Calculations on the Hf-Ga compound HfGa2 (I41/amd) with DFT-PBEsol yield a cell volume V (24 atoms) of 404.6 Å³.

Calculations on the zirconium bismuth arsenide Zr5Bi3As (P63/mcm) with MACE-MPA-0 (machine-learned potential) yield a cell volume (Z = 2) of 402.9 Å³ and a volume per atom of 22.38 Å³.

With MACE-MPA-0 (machine-learned potential), we obtain for PdAu2In (P3m1) a cell volume V (Z = 1) of 74.98 Å³.

With rev-vdW-DF2, we obtain for CuVP2S6 (C2) a unit cell volume of 377.6 Å³ and a number of formula units Z of 2.

With rSCAN, we obtain for the Cr-Rh compound CrRh3 (Pm-3m) a unit cell volume of 54.28 Å³ and a number of atoms in the cell of 4.

With DFT-r2SCAN, we obtain for Y4CoB14 (P4/mnc) a volume of the conventional unit cell of 390.6 Å³ and a number of formula units Z of 2.

Calculations on LiAgSO4 (I-4) with DFT-HSE06 yield a conventional cell volume of 197.9 Å³, a number of atoms in the cell of 14 and a volume per atom of 14.14 Å³.

Calculations on the francium sodium iodide FrNa4I5 (C2/m) with r²SCAN+rVV10 yield a conventional cell volume (20 atoms) of 767.8 Å³ and a volume per atom of 38.39 Å³.

Calculations on the calcium molybdenum rhenium oxide Ca3MoRe4O20 (Cc) with DFT-r2SCAN yield a volume of the unit cell of 1636 Å³ and a number of formula units Z of 4.

With DFT-PBEsol, we obtain for ZnGeP2 (Aem2) a volume of the conventional unit cell of 635.3 Å³, a number of formula units Z of 8 and a volume per atom of 19.85 Å³.

Calculations on the nickel hafnium chloride NiHfCl6 (P-31c) with r²SCAN+U+rVV10 yield a cell volume V (Z = 2) of 384.2 Å³.

Calculations on the iron chromium oxide FeCrO3 (R32) with DFT-PBE yield a unit cell volume (hexagonal axes, Z = 6) of 297.5 Å³.